Calculated properties

Formula	Symmetry	System	Method	Remark	Result
Hf$_{2}$Ti$_{6}$N$_{8}$Te	I4/mmm, #139	interstitial helium	DFT-r2SCAN	in a cell of 68 atoms	E$_{bind}$ (single He interstitial) -1.75 eV; effective volume of one added helium atom 7.7 Å³
Y3Pa3Ge2Si9	Imm2	interstitial He	DFT-r2SCAN	-	E$_{bind}$ (single He interstitial) -1.08 eV; effective volume of one added helium atom 6.4 Å³; change in total magnetization of the cell upon insertion of one He atom 0.00 μ_B
NaTa7Nb2C9	P4/mmm	interstitial He	DFT-r2SCAN	-	E$_{bind}$ (single He interstitial) -0.98 eV; effective volume of one added helium atom 2.8 Å³; change in total magnetization of the cell upon insertion of one He atom 0.00 μ_B
Ti$_{2}$SiC	P6$_{3}$/mmc, #194	interstitial helium	DFT-r2SCAN	-	E$_{bind}$ (single He interstitial) -3.09 eV; effective volume of one added helium atom 8.7 Å³; change in total magnetization of the cell upon insertion of one He atom 0.00 μ_B